1. monoclinic Sr<sub>3</sub>Ir<sub>2</sub>C (space group C2/c), (101) face, terminated by Sr over Ir: r²SCAN azimuthally averaged tensile surface stress 1.4 N/m
2. orthorhombic La<sub>5</sub>P<sub>4</sub>Se (space group Immm), (011) face, terminated by half a layer of Se over La: r2SCAN+rVV10 azimuthally averaged tensile surface stress 0.5 N/m
3. orthorhombic Co<sub>2</sub>(TeO<sub>3</sub>)F<sub>2</sub> (space group Pnma), (011) face, terminated by O over Te: r2SCAN+U azimuthally averaged tensile surface stress 1.0 N/m
4. monoclinic SnSbSe<sub>3</sub> (space group P2<sub>1</sub>/m), (10-1) face, terminated by Se over Sn: r2SCAN+rVV10 azimuthally averaged tensile surface stress 1.0 N/m
5. orthorhombic ZrRhP (space group Pnma), (100) face, terminated by Zr over Rh: r²SCAN azimuthally averaged tensile surface stress 0.0 N/m